First-principles data

monoclinic CuH$_{2}$InO$_{2}$ (C2, no. 5)
functional: GGA-PBEsol
cell volume: 136.5 Å³
number of formula units Z: 2
volume per atom: 11.38 Å³